First-principles data

Compound & Space group & Case & Functional & Remark & Result \\
\hline
Ag2 La3 Sn1 & Cmmm & - & DFT-r2SCAN & - & density of states at the Fermi level 0.82 per eV per atom \\
Ag2 Al1 Ga1 Te4 & I-4 & Ga vacancy defect & r²SCAN+rVV10 with HSE06 band edges & further charges may be stable & number of unpaired spins in charge state 0 1; number of unpaired spins in charge state -1 0.00; number of unpaired spins in charge state -2 1; number of unpaired spins in charge state -3 0.00 \\
β-TeO3 (11-20)/cubic CdS (110) interface & - & - & r²SCAN+rVV10 & - & work per unit area to separate the interface into two free surfaces 1.34 J/m2; minimum distance across the interface d_min 1.64 Å; interface dipole Δ 1.29 eV \\
Nb2 Ru1 Ti2 & R-3m & - & PET-OMat-S (machine-learned potential) & - & Hill shear modulus 45.99 GPa; Young's modulus (Voigt–Reuss–Hill average) 125.7 GPa; elastic stiffness coefficient c11 209.4 GPa; elastic stiffness coefficient c12 121.3 GPa; elastic stiffness coefficient c13 134.5 GPa; elastic stiffness coefficient c33 218.1 GPa \\